DFT results

Formula, Symmetry, Case, Functional, Remark, Result, experiment
β-Ba₂TiO₄, -, -, r2SCAN meta-GGA, -, average Bader volume per Ba atom 24.4 Å^3; average Bader volume per Ti atom 8.2 Å^3; average Bader volume per O atom 16.8 Å^3, -
cubic Ba₄As₂S, Fd3̄m, -, r²SCAN+rVV10, -, n(S 3p) per atom summed over filled states 5.5; mean energy of the filled sulfur 3p states measured from the valence band edge -1.78 eV, -
rhombohedral Co₃RuS₈, R3̄, -, r2SCAN meta-GGA, -, elastic constant C11 233 GPa; elastic constant C12 74.7 GPa; elastic constant C13 77.3 GPa; elastic constant C33 223 GPa; elastic constant C44 88.6 GPa; elastic constant C14 4.1 GPa, -
Cs2KMnF6, Fm-3m, -, MS2, "in the listed cell's axes, as a mean over any domains of the calculated I4/mmm structure", elastic stiffness c11 69.9 GPa; elastic stiffness c12 20.2 GPa; elastic stiffness c13 20.2 GPa; elastic stiffness c33 69.9 GPa; elastic stiffness c44 14.4 GPa; elastic stiffness c66 14.4 GPa, -
rhombohedral LaInTe₂, R3m, -2% uniaxial strain along [11-20], HSE06 hybrid DFT, -, computed electronic band gap 0.8 eV, -
rhombohedral Y₈AsP₃S₄, R3̄m, -, r2SCAN meta-GGA, "metallic, and in good metals electrons carry most of the heat", "B/G ratio 1.48; compressional wave velocity 6.07 km/s; shear wave velocity 3.62 km/s; average sound velocity 4.01 km/s; Debye temperature (ΘD) 424 K; κph,min 0.93 W m-1 K-1", -
monoclinic Tl₂Ni₂TeO₆, C2/m, -, r²SCAN+U shifted to the HSE06 gap, -, "computed absorption onset energy minus bandgap 0.56 eV; direct-transition absorption onset at α = 10 × 10⁴ cm⁻¹ 3.06 eV; linear absorption coefficient (direct transitions, 589 nm) 0.00 per μm; maximum theoretical PV efficiency for a 0.5-micrometer-thick absorber (direct absorption only) 11.2 %", -
Ca10(PO4)6Se, P-3, holes, HSE06+SOC, "The holes are so heavy that they may hop rather than move in bands, which the calculation assumes", thermoelectric power (TEP) at 300 K with doping of 1e+18 per cubic centimetre 688 uV/K; thermoelectric power (TEP) at 300 K with doping of 1e+19 per cubic centimetre 489 uV/K; thermoelectric power (TEP) at 300 K with doping of 1e+20 per cubic centimetre 289 uV/K; thermoelectric power (TEP) at 300 K with doping of 1e+21 per cubic centimetre 73 uV/K, -
trigonal ordered Hf₁.₅Zr₀.₅N, P3̄m1, -, r2SCAN meta-GGA, -, modulus of elasticity in shear 100 GPa; Young's modulus (Y) 254 GPa; Poisson's ratio 0.26; density 11.5 g/cc; bulk modulus 179 GPa; universal elastic anisotropy (AU) 1.2, -
tetragonal V₃Se(110), I4̄2m, -, r2SCAN meta-GGA, -, surface energy σ 0.3 J m⁻², -
rhombohedral Ti₂Co₃Sn₂, R3m, -, r2SCAN meta-GGA, -, E_form -0.3 eV/atom, -
DyNiGe3, Cmmm, -, r2SCAN meta-GGA, -, elastic constant C44 55.6 GPa; elastic constant C55 60.9 GPa; elastic constant C66 76.4 GPa, -
tetragonal Y₂Ni₃PtAs₄, P4̄m2, -, r2SCAN meta-GGA, -, ε2^inter(3 eV) 11; ε2^inter(5 eV) 9.0, -
Gd3Cu2CmO8, P4mm, -, r2SCAN meta-GGA, -, E_form -2.8 eV/atom, -
hexagonal Ga2S3, P61, +2% biaxial strain in the (11-20) plane, DFT (PBEsol), -, total (electronic + ionic) dielectric constant 10, "unstrained Ga2S3 (γ, F-43m): static permittivity = 7.5 (298 K, infrared reflectivity)"
Sr5Ge2Sb, Fmmm, "neutral Sr vacancy (14-fold site), 32-atom cell, from the pure elements", HSE06 hybrid DFT, doubtful: it includes the strain energy of another functional's geometry, defect formation enthalpy ΔHf 0.9 eV, -
tetragonal ordered Mg₀.₅Cd₀.₅SiP₂, I4̄, "Co_Mg center, in the growth that favours it most", r²SCAN with HSE06 band edges, -, energy of formation for net charge +3 with the electron chemical potential at the VBM 1.78 eV; energy of formation for net charge +2 with the electron chemical potential at the VBM 1.47 eV; energy of formation for net charge +1 with the electron chemical potential at the VBM 1.01 eV; energy of formation for net charge 0 with the electron chemical potential at the VBM 1.27 eV; energy of formation for net charge -1 with the electron chemical potential at the VBM 2.85 eV; energy of formation for net charge -2 with the electron chemical potential at the VBM 5.63 eV, -
amorphous Hf–O (33.3 at.% Hf and 66.7 at.% O), -, Mg_Hf center, HSE06 hybrid DFT, this method failed its lab check; a learned potential made the glass, standard deviation of the (-1/-2) charge transition level above the VBM across sites 0.15 eV, -
pyrite-type SiN₂(001), -, 8.9 Å film, TASK, -, computed electronic band gap 4.8 eV, -
orthorhombic SrNi₂Si₂, Cmcm, -, r2SCAN meta-GGA, -, Re εr at 633 nm wavelength -2.3; ε″(633 nm) 18, -
tetragonal RbNaS, P4/nmm, Na_Rb center, r²SCAN+rVV10 with HSE06 band edges, -, photoluminescence linewidth at 300 K for recombination of a conduction-band electron with the defect in charge state +1 0.41 eV, -
rhombohedral Sc₂SiSe, R3̄m, -, r2SCAN meta-GGA, -, E_form -1.3 eV/atom, -
rhombohedral InBPSb, R3m, -0.5% uniaxial strain along [0001], vdW-DF3-opt1, -, E_strained − E_unstrained 0.301 meV atom⁻¹; uniaxial normal stress (compression negative) -0.828 GPa, -
tetragonal ZrRh₂Cu, P4/mmm, -, r2SCAN meta-GGA, -, average Bader volume per Zr atom 12.0 Å^3; average Bader volume per Rh atom 17.3 Å^3; average Bader volume per Cu atom 12.4 Å^3, -
monoclinic ordered Zr₀.₅Ti₀.₅Te₂, P2/m, "neutral V_Ti center, 48-atom cell", r²SCAN+D3(BJ), -, electronic DOS in a window of about ±0.4 eV centered on the Fermi energy 0.367 states/eV per atom, -
monoclinic TaAlSeCl₄, C2, -, DFT-LDA, -, volume 23 Å³ per atom, -
tetragonal LaCuCl₄, I4₁/amd, -, r²SCAN+rVV10 shifted to the HSE06 gap, -, "direct-transition absorption onset at α = 1 × 10⁴ cm⁻¹ 4.29 eV; computed absorption onset energy minus bandgap 0.06 eV; direct-transition absorption onset at α = 10 × 10⁴ cm⁻¹ 4.40 eV; linear absorption coefficient (direct transitions, 589 nm) 0.00 per μm; maximum theoretical PV efficiency for a 0.5-micrometer-thick absorber (direct absorption only) 0.0 %", -
tetragonal KMoO(PO₄)Cl, P4/nmm, -, r²SCAN+U, -, computed direct band gap 2.34 eV, -
orthorhombic Ca₂Zn₃In, Fmmm, -, r2SCAN meta-GGA, -, ε2^inter(3 eV) 5.3; ε2^inter(5 eV) 4.9, -
orthorhombic C₈H₇BF₃K, Pca2₁, -, r²SCAN+rVV10, -, average K Bader charge 0.92 e; average B Bader charge 2.38 e; average C Bader charge -0.13 e; average H Bader charge 0.05 e; average F Bader charge -0.86 e, -
orthorhombic NaGa(TeO₃)₂, Pbca, -, r2SCAN meta-GGA, -, E_above_hull 0.0 meV atom⁻¹; cohesive energy Ec 4.06 eV/atom; density 5.44 g/cc; formation energy with SOC -1.498 eV/atom, -
cubic Y₄SbTe₃, Pm3̄m, -, r²SCAN+rVV10, -, closest Y–Sb contact distance 3.07 Å; closest Y–Te contact distance 3.07 Å, -